Computed values

film of MgTi2O5(001) on Sc4C3(110); r2SCAN+rVV10; shortest interfacial contact distance 1.94 Å
half-Heusler TiIrSb [F-43m]; DFT-r2SCAN; piezoelectric stress coefficient e33 maximized over crystal orientation 1.12 C/m²; largest longitudinal piezoelectric modulus d 7.3 pC/N; max. shear d coefficient 12.7 pC/N; absolute value of the hydrostatic piezoelectric charge coefficient 0.0 pC/N; max. longitudinal piezo voltage constant g 32.2 mV m/N; square of the maximum thickness-mode electromechanical coupling factor 2.1 %
Nb2NiRuSn2 [I-42d], holes; HSE06+SOC; 600 K Seebeck coefficient when doped to 1e+18 carriers per cubic centimeter 525 μV K⁻¹; 600 K Seebeck coefficient when doped to 1e+19 carriers per cubic centimeter 428 μV K⁻¹; 600 K Seebeck coefficient when doped to 1e+20 carriers per cubic centimeter 266 μV K⁻¹; 600 K Seebeck coefficient when doped to 1e+21 carriers per cubic centimeter 157 μV K⁻¹
Rb2ZnO2 [Ibam, #72]; DFT-HSE06; calculated minimum direct energy gap 3.58 eV; calculated band gap in the presence of spin-orbit coupling 3.57 eV
Ca3TeS2 [P-3m1], at 300 K; r2SCAN+rVV10; median phonon mean free path for heat conduction 23 nm; thermal-conductivity-weighted median phonon group velocity 2.4 km s⁻¹; median relaxation time of heat-carrying phonons 10 ps
ordered Mg0.5Cd0.5Te [R3m, #160]; r2SCAN+rVV10; elastic shear modulus 13 GPa; elastic modulus 36 GPa
RhCdAuZn3 [I4/mmm, #139]; DFT-r2SCAN; volume per atom 15.4 Å³/atom
YTiSi [P4/nmm, #129]; DFT-r2SCAN; elastic shear modulus 61 GPa; elastic modulus 150 GPa
BiScTeO6 [P-31c, #163], (10-12) slab, O termination above O and O, from the bulk band edges; DFT-HSE06; surface electron affinity (EA) 3.79 eV
Ba5GaSi2 [I4/mcm, #140]; DFT-r2SCAN; ρ 4.29 g/cm^3
AlRhO2 [P63/mmc, #194]; DFT-r2SCAN; unscreened Drude plasma frequency ħω_p 5.87 eV; minimum principal-axis bare plasma energy ħω_p,min 1.08 eV; first (lowest) plasmon energy 5.39 eV; Q_LSP (−ε′/ε″) at 633 nm 1.6; solar absorptance at zero transmittance 40 %
V9Cr3Cu3Ga4SiC4 [R3, #146], without spin polarization; DFT-r2SCAN; calculated band-gap energy 0.00 eV
Nb4Zn3 [P6/mmm, #191]; mBEEF; volume per atom 15.8 Å³/atom
AgZnIn [P4/nmm, #129]; DFT-r2SCAN; color coordinate L* 93; redness (a*) -1; b* coordinate in CIELAB colour space 1; C*ab 2
CF5NS2 [P-1, #2], under biaxial strain of +2% in the (100) plane, other dimensions fixed; HSE06+BSE; binding energy Eb of the lowest-energy direct exciton 3.702 eV
Pb5ZnSe6 [C2/m, #12]; DFT (LDA) (remark: doubtful); mh* (harmonic average over directions) 0.210 mₑ
CsVOF3 [Pbam], at 300 K; r2SCAN+U; median group speed of heat-carrying modes in the direction of best heat conduction 2.0 km s⁻¹
Ca2Ir2ZnGa3 [Cm, #8]; DFT-r2SCAN (remark: metallic, and in good metals electrons carry most of the heat); Pugh's ratio B/G 2.18; vl 3.46 km s⁻¹; transverse sound velocity 1.85 km s⁻¹; average sound speed v_avg 2.06 km s⁻¹; Debye temperature (ΘD) 229 K; κ_min 0.55 W/(m K)
La2Y4Sb3N2 [I4/mmm, #139], recoil-free γ-ray resonance absorption by antimony-121; r2SCAN+rVV10; site-averaged isomer shift δIS (rel. to InSb) 1.74 mm/s
Y3Al5O12 garnet; PBE0; Debye temperature (ΘD) 745 K; vs measured: Debye temperature = 754 K (cubic, single crystal)
AuSiAs [R3m]; HSE06+D3; calculated band-gap energy 1.10 eV
Na3TaSe2S2 [Fmm2, #42]; HISS; calculated band-gap energy 3.72 eV
TiVO4 [C2221, #20]; r2SCAN+U; volume per atom 11.2 Å³/atom
LaGdZr2O7 [Imma]; DFT-r2SCAN; heat of formation -3.77 eV/atom